Calculated properties

Within r²SCAN+rVV10, UK2As2Se6 [P-1] is found to have an E_hull of 51 meV atom⁻¹, a cohesive energy (E_coh) of 3.64 eV atom⁻¹, a ρ_calc of 4.65 g cm⁻³ and a spin-orbit-corrected formation energy per atom of -0.896 eV atom⁻¹.

Within r²SCAN+rVV10, RbPbMgCl6 [P-31c] is found to have an E_hull of 90 meV atom⁻¹, a cohesive energy (E_coh) of 3.23 eV atom⁻¹, a ρ_calc of 3.15 g cm⁻³ and a spin-orbit-corrected formation energy per atom of -1.684 eV atom⁻¹.

C6H24Br2N4O2 [P2_1/c] was studied in r²SCAN+rVV10, where its E_hull equals 80 meV atom⁻¹, its cohesive energy (E_coh) equals 3.83 eV atom⁻¹ and its ρ_calc equals 1.74 g cm⁻³.

Within r²SCAN+rVV10, NaRbSe [P4/nmm] is found to have an E_hull of 0.0 meV atom⁻¹, a cohesive energy (E_coh) of 2.86 eV atom⁻¹ and a ρ_calc of 3.42 g cm⁻³.

VHgTl2Cl6 [I4/m] was studied in r²SCAN+U+rVV10, where its E_hull equals 59 meV atom⁻¹, its ρ_calc equals 5.66 g cm⁻³ and its spin-orbit-corrected formation energy per atom equals -1.125 eV atom⁻¹.

NpPb2RbBr8 [P2/m] was studied in r²SCAN+U, where its E_hull equals 52 meV atom⁻¹ and its ρ_calc equals 4.88 g cm⁻³.

Within r²SCAN+rVV10, Cs2TeI4Cl2 [I4/mmm] is found to have an E_hull of 21 meV atom⁻¹, a cohesive energy (E_coh) of 2.54 eV atom⁻¹, a ρ_calc of 4.44 g cm⁻³ and a spin-orbit-corrected formation energy per atom of -1.143 eV atom⁻¹.

TiBi2O5 [Cmc2_1] was studied in DFT (r2SCAN), where its E_hull equals 14 meV atom⁻¹, its cohesive energy (E_coh) equals 5.00 eV atom⁻¹, its ρ_calc equals 7.31 g cm⁻³ and its spin-orbit-corrected formation energy per atom equals -1.952 eV atom⁻¹.

HfNaCsSe3 [Cmcm] was studied in r²SCAN+rVV10, where its E_hull equals 43 meV atom⁻¹, its cohesive energy (E_coh) equals 4.32 eV atom⁻¹, its ρ_calc equals 4.98 g cm⁻³ and its spin-orbit-corrected formation energy per atom equals -1.533 eV atom⁻¹.

Within DFT (r2SCAN), BePuO4(OH) [C2/c] is found to have an E_hull of 159 meV atom⁻¹, a cohesive energy (E_coh) of 5.08 eV atom⁻¹, a ρ_calc of 5.78 g cm⁻³ and a spin-orbit-corrected formation energy per atom of -2.203 eV atom⁻¹.

Within r²SCAN+rVV10, SrSHBr [P6_3mc] is found to have an E_hull of 38 meV atom⁻¹, a cohesive energy (E_coh) of 3.77 eV atom⁻¹ and a ρ_calc of 3.22 g cm⁻³.

C15H10N2O [P-1] was studied in r²SCAN+rVV10, where its E_hull equals 273 meV atom⁻¹, its cohesive energy (E_coh) equals 5.38 eV atom⁻¹ and its ρ_calc equals 1.40 g cm⁻³.

In the lab, Ni(NO3)2·6H2O (P-1) shows a density of 2.05 g/cm³ (triclinic, 298 K). Ni(NO3)2·6H2O [P-1] was studied in r²SCAN+U+rVV10, where its E_hull equals 0.0 meV atom⁻¹ and its ρ_calc equals 2.19 g cm⁻³.

Within r²SCAN+rVV10, Cu2LiKCl4 [I222] is found to have an E_hull of 32 meV atom⁻¹, a cohesive energy (E_coh) of 3.40 eV atom⁻¹ and a ρ_calc of 2.90 g cm⁻³.

Within r²SCAN+U+rVV10, MnCaCs2I6 [P-3m1] is found to have an E_hull of 13 meV atom⁻¹, a ρ_calc of 4.42 g cm⁻³ and a spin-orbit-corrected formation energy per atom of -1.529 eV atom⁻¹.

Within DFT (r2SCAN), CsRe(H3PO4)(HPO4)2 [P-1] is found to have an E_hull of 0.0 meV atom⁻¹, a cohesive energy (E_coh) of 4.76 eV atom⁻¹, a ρ_calc of 3.62 g cm⁻³ and a spin-orbit-corrected formation energy per atom of -1.842 eV atom⁻¹.

Zr2NpNa3N6 [C2/m] was studied in DFT (r2SCAN), where its E_hull equals 28 meV atom⁻¹, its cohesive energy (E_coh) equals 5.16 eV atom⁻¹, its ρ_calc equals 5.93 g cm⁻³ and its spin-orbit-corrected formation energy per atom equals -1.216 eV atom⁻¹.

When SrTiO3 (Pm-3m) is measured, the density is 5.1 g/cm³. Within DFT (r2SCAN), SrTiO3 [P4mm] is found to have an E_hull of 0.0 meV atom⁻¹, a cohesive energy (E_coh) of 6.45 eV atom⁻¹ and a ρ_calc of 5.10 g cm⁻³.

Within r²SCAN+rVV10, CaSr2BaS4 [P2/m] is found to have an E_hull of 47 meV atom⁻¹, a cohesive energy (E_coh) of 5.01 eV atom⁻¹ and a ρ_calc of 3.62 g cm⁻³.

BiLiCs2 [Cmcm] was studied in r²SCAN+rVV10, where its E_hull equals 2 meV atom⁻¹, its cohesive energy (E_coh) equals 2.01 eV atom⁻¹, its ρ_calc equals 4.49 g cm⁻³ and its spin-orbit-corrected formation energy per atom equals -0.569 eV atom⁻¹.

Within DFT (r2SCAN), BaAg3Na4F12 [Im-3] is found to have an E_hull of 0.0 meV atom⁻¹, a cohesive energy (E_coh) of 3.70 eV atom⁻¹ and a ρ_calc of 4.64 g cm⁻³.

Experimentally, Na3AlF6 (cryolite, monoclinic, P21/c) has a density of 2.9 g/cm³. Na3AlF6 [Immm] was studied in DFT (r2SCAN), where its E_hull equals 68 meV atom⁻¹, its cohesive energy (E_coh) equals 4.54 eV atom⁻¹ and its ρ_calc equals 2.84 g cm⁻³.

Within r²SCAN+rVV10, CdNa2Ge2Se6 [Cc] is found to have an E_hull of 5 meV atom⁻¹, a cohesive energy (E_coh) of 3.24 eV atom⁻¹ and a ρ_calc of 4.32 g cm⁻³.

Within r²SCAN+rVV10, CrCuO4 [Imma] is found to have an E_hull of 46 meV atom⁻¹, a cohesive energy (E_coh) of 4.64 eV atom⁻¹ and a ρ_calc of 4.31 g cm⁻³.

Within r²SCAN+rVV10, C2H2BrN3Zn [P2_1/c] is found to have an E_hull of 115 meV atom⁻¹, a cohesive energy (E_coh) of 4.44 eV atom⁻¹ and a ρ_calc of 2.69 g cm⁻³.

Within r²SCAN+rVV10, Hg2SnCl6 [C2/c] is found to have an E_hull of 58 meV atom⁻¹, a cohesive energy (E_coh) of 2.35 eV atom⁻¹, a ρ_calc of 4.65 g cm⁻³ and a spin-orbit-corrected formation energy per atom of -0.923 eV atom⁻¹.

Co5Te4O12Cl2 [C2/c] was studied in r²SCAN+U+rVV10, where its E_hull equals 4 meV atom⁻¹, its ρ_calc equals 5.20 g cm⁻³ and its spin-orbit-corrected formation energy per atom equals -1.208 eV atom⁻¹.

Within DFT (r2SCAN), NiNa5O2S [P4/mmm] is found to have an E_hull of 19 meV atom⁻¹, a cohesive energy (E_coh) of 3.32 eV atom⁻¹ and a ρ_calc of 2.39 g cm⁻³.

AlAcNa2H8 [P2/m] was studied in DFT (r2SCAN), where its E_hull equals 52 meV atom⁻¹, its cohesive energy (E_coh) equals 2.67 eV atom⁻¹, its ρ_calc equals 3.67 g cm⁻³ and its spin-orbit-corrected formation energy per atom equals -0.341 eV atom⁻¹.

Within r²SCAN+rVV10, C2H10N2S4W [P2_12_12_1] is found to have an E_hull of 51 meV atom⁻¹, a cohesive energy (E_coh) of 3.99 eV atom⁻¹, a ρ_calc of 2.67 g cm⁻³ and a spin-orbit-corrected formation energy per atom of -0.352 eV atom⁻¹.

Within r²SCAN+U, PuIn2CsBr6 [P1] is found to have an E_hull of 44 meV atom⁻¹ and a ρ_calc of 4.33 g cm⁻³.

Within DFT (r2SCAN), K2CsF3 [P-3m1] is found to have an E_hull of 20 meV atom⁻¹, a cohesive energy (E_coh) of 3.72 eV atom⁻¹ and a ρ_calc of 3.47 g cm⁻³.